Calculated properties

Q: What does HSE06 hybrid DFT give for NaBa2IO6 in Fm-3m?
A: The net spin moment is 0.0 μB/atom.

Task: estimate the r2SCAN meta-GGA result for orthorhombic Ni2PtZr in Cmcm, No. 63.
Answer: net spin moment 0.0 μB/atom

Q: What does r²SCAN+rVV10 give for Cs2Nb3Re3Se6 in P-6?
A: The net spin moment is 0.0 μB/atom.

Q: What does DFT (PBE) give for MgPt2Cu in Fm-3m?
A: The net spin moment is 0.0 μB/atom.

Task: estimate the r2SCAN meta-GGA result for OsGa2 in I4/mmm.
Answer: net spin moment 0.0 μB/atom

Q: What does r2SCAN meta-GGA give for orthorhombic Rb2Te3 in Immm, No. 71?
A: The net spin moment is 0.0 μB/atom.

Task: estimate the r²SCAN+U+rVV10 result for monoclinic Cl4FeLi in P2_1/c, No. 14.
Answer: net spin moment 0.0 μB/atom

Q: What does r²SCAN+rVV10 give for monoclinic Cl2H6N2Sr in C2/m, No. 12?
A: The net spin moment is 0.0 μB/atom.

Q: What does r2SCAN meta-GGA give for tetragonal Cu6LiPd in I4/mmm, No. 139?
A: The net spin moment is 0.0 μB/atom.

Q: What does r2SCAN meta-GGA give for cubic Hg3Pb4Pd3 in Im-3m, No. 229?
A: The net spin moment is 0.0 μB/atom.

Task: estimate the HSE06+D3 result for orthorhombic AlCl6NS2 in Imm2, No. 44.
Answer: net spin moment 0.0 μB/atom

Q: What does r2SCAN meta-GGA give for monoclinic O2TiZr5 in P2_1, No. 4?
A: The net spin moment is 0.0 μB/atom.